Computed values

formula, symmetry, theory, result
monoclinic Mg2Co10As3P, #5, PBEsol, unit cell volume 395.0 Å³; number of formula units Z 2
Sr4Cu4Si7Ge, Cm, PBEsol, unit cell volume (32 atoms) 600.6 Å³
HfV(PO4)3, R3c, r2SCAN, "volume of the conventional unit cell (hexagonal axes, Z = 6) 1414 Å³"
tetragonal BaPbNb2O6, #123, r2SCAN, volume of the conventional unit cell (10 atoms) 135.7 Å³
trigonal InAl2Sb3, #156, MACE-MPA-0 (machine-learned potential), unit cell volume (6 atoms) 191.0 Å³
rhombohedral LiInO2, #166, r2SCAN, unit cell volume (hexagonal axes) 162.2 Å³; number of formula units Z 3
tetragonal Ba3HfSe5, #127, r2SCAN, unit cell volume (72 atoms) 2354 Å³
BaIn2ThCl8, Pmmm, r²SCAN+rVV10, unit cell volume (Z = 1) 365.0 Å³